Calculated properties

ZrAgAu (P-6m2)
functional: r2SCAN
width of hyperbolic range: 0.00 eV
mean interband ε2 from 800 to 2500 nm: 27

CaPd2Al (Pmmn)
functional: r2SCAN
width of hyperbolic range: 0.00 eV
mean interband ε2 from 800 to 2500 nm: 37

Sr2IrN (I-42d)
functional: r2SCAN+rVV10
width of hyperbolic range: 0.00 eV
mean interband ε2 from 800 to 2500 nm: 15

Al2Ga2Sr (I4/mmm)
functional: r2SCAN
width of hyperbolic range: 0.10 eV
mean interband ε2 from 800 to 2500 nm: 23

Ag3HfSc4 (P4/mmm)
functional: r2SCAN
width of hyperbolic range: 0.00 eV
mean interband ε2 from 800 to 2500 nm: 31

YNi2Zn10 (Fmmm)
functional: r2SCAN
width of hyperbolic range: 0.00 eV
mean interband ε2 from 800 to 2500 nm: 50

Zn8Rh2Ni (Immm)
functional: r2SCAN
width of hyperbolic range: 0.00 eV
mean interband ε2 from 800 to 2500 nm: 39

Sn3AuPt4Sr2 (P-4m2)
functional: r2SCAN
width of hyperbolic range: 0.00 eV
mean interband ε2 from 800 to 2500 nm: 32